DFT results

crystal & symmetry & system & theory & remark & result \\
\hline
CaO₂ & I4/mmm, tetragonal & conduction-band electrons & r2SCAN + spin-orbit coupling & - & Seebeck coefficient at 600 K (doping 1e+18 per cm³) -778 μV/K; Seebeck coefficient at 600 K (doping 1e+19 per cm³) -580 μV/K; Seebeck coefficient at 600 K (doping 1e+20 per cm³) -384 μV/K; Seebeck coefficient at 600 K (doping 1e+21 per cm³) -209 μV/K \\
W₃Al (111) surface & Fm3̄m, cubic & - & r2SCAN & - & surface energy 2.95 J/m2 \\
CaBi2MnO6 & R3 & - & r2SCAN+U & - & mean phonon frequency (Ca) 263 cm-1; mean phonon frequency (Bi) 93 cm-1; mean phonon frequency (Mn) 327 cm-1; mean phonon frequency (O) 380 cm-1 \\
CuMn₂(PO₄)₂ & P1̄, triclinic & - & HSE06 & - & computed band gap 2.75 eV \\
MnO₂ (101) [P4₂/mnm]/SrAu₂O₄ (110) [I4₁/a] heterointerface & - & - & r2SCAN+rVV10 with HSE06 band edges & - & valence offset (film less substrate) -0.03 eV; conduction offset (film less substrate) -1.38 eV \\
baddeleyite-type HfO₂ & - & V_O–W_Hf & HSE06 & shallow levels aren't counted & highest stable charge 4 e \\
ordered Zr₀.₅Ti₀.₅Se₂ & P2/m, monoclinic & - & rev-vdW-DF2 & - & density of states within about 0.4 eV of the Fermi level 0.300 states/eV per atom \\
FeNi₅ (131) surface & Cmmm, orthorhombic & FeNi₅ termination above FeNi₅ & r2SCAN & - & work function 4.98 eV \\
SrNi₂GeAs & I4mm, tetragonal & - & r2SCAN & - & net magnetic moment 0.00 μB/atom \\
Hf2Ni4AlSi3 & P-4m2 & - & r2SCAN & - & field gradient Vzz (Hf) 13.7 ×10²¹ V/m²; field gradient's asymmetry (Hf) 0.51; quadrupole coupling size (Hf) 1116 MHz; highest NQR line (Hf) 233 MHz; field gradient Vzz (Al) -1.08 ×10²¹ V/m²; field gradient's asymmetry (Al) 0.00 \\
ordered In₀.₅Al₀.₅P & I4̄2d, tetragonal & Alᵢ defect & r2SCAN with HSE06 band edges & further charges may be stable & zero phonon line (electron capture at charge +3) 1.30 eV; relaxation energy (electron capture at charge +3) 0.08 eV; emission peak if radiative (electron capture at charge +3) 1.21 eV; emission width at 300 K (electron capture at charge +3) 0.15 eV \\
Cs₃TaSb₈ & C2, monoclinic & - & r2SCAN & - & net magnetic moment 0.00 μB/atom \\